First-principles data

r2SCAN+rVV10 predicts that tetragonal BaCl₃Cs (P4/mbm) has a net magnetization of 0.00 μ_B/atom.
r²SCAN gives orthorhombic Ni₂Sc₃Si (Cmcm) a net magnetization of 0.00 μ_B/atom.
r²SCAN gives orthorhombic CoIn₂ (Fddd) (remark: the magnetic order is undecided) a net magnetization of 0.00 μ_B/atom.
r²SCAN predicts that trigonal O₆Sb₂Tl (P3̄1m) has a net magnetization of 0.00 μ_B/atom.